Computed values

[r²SCAN] LaAu2InGa (P4/nmm): E_above_hull = 39 meV atom⁻¹, cohesive energy per atom = 3.89 eV/atom, electronic DOS g(EF) = 0.56 per eV per atom, unrenormalized Sommerfeld coefficient γ0 = 6.60 mJ/(mol K²), ρ_calc = 10.54 g/cm3, SOC-corrected formation energy = -0.712 eV/atom
[PBEsol+DMFT] C₂NbTa (R3̄m): γel = 3.316 mJ/(mol K²)
[r2SCAN+U] MgInCrO4 (P4122): S_vib(50 K) = 4.9 J/(mol K), S_vib(100 K) = 21.0 J/(mol K), S_vib(200 K) = 68.6 J/(mol K), S_vib(298 K) = 114.1 J/(mol K), S_vib(600 K) = 218.4 J/(mol K), S_vib(1000 K) = 303.1 J/(mol K)
[r²SCAN] Co₂In₅Ti₄ (P2/m): E_above_hull = 15 meV atom⁻¹, cohesive energy per atom = 3.95 eV/atom, electronic DOS g(EF) = 0.40 per eV per atom, unrenormalized Sommerfeld coefficient γ0 = 10.2 mJ/(mol K²), ρ_calc = 7.43 g/cm3